Computed values

| Formula | Space group | System | Method | Remark | Result |
|---|---|---|---|---|---|
| Ir2 Ni1 Y4 | #166 | - | DFT-r2SCAN | - | minimum Y–Ir interatomic distance 2.92 Å; minimum Y–Ni interatomic distance 2.94 Å |
| Cu3In2(PO4)4 | P21/c | - | r2SCAN shifted to the HSE06 gap | - | refractive index in the long-wavelength limit 1.72; high-frequency dielectric constant 2.96; refractive index n (λ = 589 nm) 1.75; birefringence in the long-wavelength limit 0.068; 589 nm birefringence 0.077; V-number 37 |
| RbLuPo2 | R-3m | - | r2SCAN+rVV10 | - | EFG tensor eigenvalue Vzz for Rb -3.31 ×10²¹ V/m²; EFG asymmetry (Rb) 0.00; absolute value of the nuclear quadrupole coupling constant of rubidium 10.7 MHz; frequency of the uppermost Rb NQR line 5.34 MHz; EFG tensor eigenvalue Vzz for Lu -0.31 ×10²¹ V/m²; EFG asymmetry (Lu) 0.00 |
| Bi9 Lu6 Pb1 Te24 | #160 | - | DFT-r2SCAN | - | modulus of rigidity (G) 12 GPa; tensile modulus 29 GPa |
| Rb3LaDy2Te6 | C2/m | - | r2SCAN+rVV10 | 4f levels left out | calculated minimum direct energy gap 2.21 eV |
| Co5 In1 Y12 | #71 | - | DFT-r2SCAN | - | elastic modulus c44 34.9 GPa; elastic modulus c55 31.5 GPa; elastic modulus c66 30.7 GPa |
| MgZn2O3 | P3m1 | +1.2% uniaxial strain along [11-20] | DFT-r2SCAN | - | lowest Γ-point phonon frequency excluding acoustic modes (imaginary reported as negative) 57.26 cm⁻¹; ε∞ (isotropic average) 3.723; mean long-wavelength refractive index 1.929 |
| Ni1 Pd1 Si2 Y1 | #119 | - | DFT-r2SCAN | - | real part of the dielectric function at 633 nm -3.0; imaginary part of the dielectric function at 633 nm 9.8 |